| formula | space group | case | theory | remark | result |
|---|---|---|---|---|---|
| monazite-type bismuth(III) phosphate | - | tin-on-bismuth substitution | r2SCAN with HSE06 band edges | - | ε(-1/+1) − Ev 2.49 eV; Ec − ε(-1/+1) 2.84 eV |
| α-gallium germanium telluride | - | bromine-on-tellurium substitution | HSE06 | further charges may be stable | ε(-1/+1) − Ev 0.83 eV; Ec − ε(-1/+1) 0.07 eV |
| Hf3N2O3 | Cm | aluminum-on-hafnium substitution, site 2a at 0 0 0 | HSE06 | further charges may be stable | ε(-1/0) − Ev 0.32 eV; Ec − ε(-1/0) 4.11 eV |
| N2SrTi | P4/nmm | lithium-on-strontium substitution | DD-RSH-CAM | - | ε(-1/0) − Ev 0.01 eV; Ec − ε(-1/0) 2.32 eV |
| Zr2SeS3 | C2/m | interstitial H | DD-RSH-CAM | - | ε(0/+1) − Ev 1.49 eV; Ec − ε(0/+1) 0.01 eV |
| Ca3SrTe4 | Cmmm | manganese-on-calcium substitution, site 2b at 0.5 0 0 | r2SCAN+rVV10 with HSE06 band edges | - | ε(0/+1) − Ev 0.05 eV; Ec − ε(0/+1) 2.26 eV |
| sapphire (aluminum oxide) | - | indium-on-aluminum substitution | r2SCAN with HSE06 band edges | - | ε(-1/0) − Ev 7.53 eV; Ec − ε(-1/0) 0.56 eV; ε(-2/-1) − Ev 7.53 eV; Ec − ε(-2/-1) 0.56 eV |
| AgKO | I4/mmm | missing oxygen atom | HSE06 | further charges may be stable | ε(0/+1) − Ev 0.74 eV; Ec − ε(0/+1) 2.20 eV |
| β-Ga2O3 | C2/m | C on O's site next to C on O's site | PBE0 | - | ε(+1/+2) − Ev 3.23 eV; ε(-1/+1) − Ev 3.31 eV; ε(-2/-1) − Ev 3.87 eV |
| Ba3F3N | P21/m | interstitial hydrogen atom | HSE06 | - | ε(-1/+1) − Ev 1.82 eV; Ec − ε(-1/+1) 0.46 eV |
| SrLaGaO4 | I4mm | O vacancy, site 4b at 0 0.5 0.15 | r2SCAN with HSE06 band edges | further charges may be stable | ε(+1/+2) − Ev 3.16 eV; Ec − ε(+1/+2) 1.62 eV; ε(0/+1) − Ev 3.33 eV; Ec − ε(0/+1) 1.46 eV |
| orthorhombic cadmium diphosphide | - | missing phosphorus atom, site 4a at 0.01 0.73 0.15 | r2SCAN with HSE06 band edges | - | ε(0/+1) − Ev 0.93 eV; Ec − ε(0/+1) 1.19 eV; ε(-1/0) − Ev 1.08 eV; Ec − ε(-1/0) 1.03 eV; ε(-2/-1) − Ev 1.90 eV; Ec − ε(-2/-1) 0.21 eV |
| ZnO (zinc(II) oxide) | - | sulfur–lithium complex (S_O–Li_Zn) | HSE06 | - | ε(-1/+1) − Ev 0.94 eV; Ec − ε(-1/+1) 1.59 eV |
| monoclinic hafnia | P21/c | strontium–indium complex (Sr_Hf–In_Hf) | r²SCAN | the host may rearrange around In_Hf–Sr_Hf(0); the host may rearrange around In_Hf–Sr_Hf(-1) | ε(-1/0) − Ev 0.11 eV |
| rutile (titania) | - | magnesium-on-titanium substitution | DD-RSH-CAM | further charges may be stable | ε(-2/0) − Ev 0.79 eV; Ec − ε(-2/0) 3.28 eV |
| ZrCuSiAs-type LaZnAsO | P4/nmm | F on O's site | HSE06 | - | ε(0/+1) − Ev 1.31 eV; Ec − ε(0/+1) 0.00 eV |
| KPS4Sn | P21/c | antimony-on-tin substitution | DD-RSH-CAM | - | ε(-1/+1) − Ev 2.00 eV; Ec − ε(-1/+1) 1.11 eV |
| BO9Tb3W | P63 | interstitial tungsten | HSE06 | further charges may be stable; 4f levels left out | ε(+5/+6) − Ev 1.54 eV; Ec − ε(+5/+6) 3.32 eV; ε(+4/+5) − Ev 1.81 eV; Ec − ε(+4/+5) 3.05 eV; ε(+3/+4) − Ev 2.76 eV; Ec − ε(+3/+4) 2.10 eV |
| As14Ba3 | P21/c | sulfur-on-arsenic substitution, site 4e at 0.39 0.56 0.82 | r2SCAN+rVV10 with HSE06 band edges | - | ε(0/+1) − Ev 0.93 eV; Ec − ε(0/+1) 0.83 eV; ε(-1/0) − Ev 1.34 eV; Ec − ε(-1/0) 0.41 eV |
| Ba2O5Y2 | C2/m | interstitial hydrogen atom | DD-RSH-CAM | - | ε(-1/+1) − Ev 4.13 eV; Ec − ε(-1/+1) 1.58 eV |
| kesterite Cu2ZnGeS4 | I-4 | F on S's site | HSE06 | - | ε(-1/+1) − Ev 1.04 eV; Ec − ε(-1/+1) 0.87 eV |
| CaO4Y2 | Cmcm | antisite yttrium on the calcium sublattice | HSE06 | further charges may be stable | ε(0/+1) − Ev 4.70 eV; Ec − ε(0/+1) 0.02 eV |
| hexagonal La2O3 | P-3m1 | N on O's site next to Sr on La's site | r²SCAN | the host may rearrange around N_O–Sr_La(+4); N_O–Sr_La(+4) may not be converged | ε(+3/+4) − Ev 0.72 eV |
| moskvinite KNa2O15Si6Y | - | nitrogen-on-oxygen substitution, site 8h at 0 0.12 0.41 | HSE06 | further charges may be stable | ε(-1/0) − Ev 2.79 eV; Ec − ε(-1/0) 3.91 eV |